{"formula": "Ca2MgAsP", "sg": "Cmc21", "xc": "HSE06", "ε_∞": 7.27, "refractive index": 2.70, "birefringence Δn": 0.009, "sub-bandgap reflectance": 0.211, "electronic contribution to the polarizability [Å³ per formula unit]": 19.8}
{"formula": "La4Pt2Au3", "sg": "P-3m1, no. 164", "xc": "r²SCAN", "E_f [eV/atom]": -0.96}
{"formula": "NiIrSbO6", "sg": "P4_2nm, no. 102", "case": "121Sb Mössbauer spectrum", "xc": "r²SCAN", "Sb Mössbauer isomer shift with respect to InSb [mm/s]": 6.72, "quadrupole coupling eQV_zz at the Sb site [mm/s]": -3.34, "Sb-site V_zz [×10²¹ V/m²]": 7.61, "asymmetry parameter of the electric field gradient at Sb": 0.29}
{"formula": "ordered Cs0.5Rb0.5HI2", "sg": "I422, no. 97", "xc": "LAK", "E_f [eV/atom]": -1.02}
{"formula": "In2CrF6", "sg": "P-1, no. 2", "case": "calculated at 300 K", "xc": "r2SCAN+U", "lattice thermal conductivity κ_L of an individual 100 nm crystallite along the a axis [W/mK]": 1.4, "single-grain lattice thermal conductivity κ_l (b axis, 100 nm grain) [W/mK]": 1.3, "c-axis lattice thermal conductivity of a single 100 nm grain [W/mK]": 1.5}
{"formula": "Ti2RuGa2", "sg": "P4/mbm", "xc": "r²SCAN", "reflection dip wavelength λ_dip [nm]": 480, "dip reflectance [%]": 55}
{"formula": "RbSr2TaO5", "sg": "Immm", "xc": "HSE06", "E_f [eV/atom]": -2.80}
{"formula": "Pd2InSn2", "sg": "Pmmn, no. 59", "xc": "r²SCAN", "R(450 nm) [%]": 63, "R(550 nm) [%]": 65, "R(633 nm) [%]": 67, "R(650 nm) [%]": 66}